ErY$_{7}$Ta$_{24}$N$_{48}$ in No. 8 by r²SCANh -> volume of the conventional unit cell 1805 Å³, number of formula units Z 2, volume per atom 11.28 Å³
SrCuP in No. 187 by DFT (PBEsol) -> volume of the unit cell 60.42 Å³, number of atoms in the cell 3, volume per atom 20.14 Å³
SrZnSi in P-6m2 by DFT (PBEsol) -> volume of the conventional unit cell 69.74 Å³, number of formula units Z 1
SnSi$_{2}$O$_{6}$ in No. 5 by DFT (PBEsol) -> conventional cell volume (18 atoms) 254.2 Å³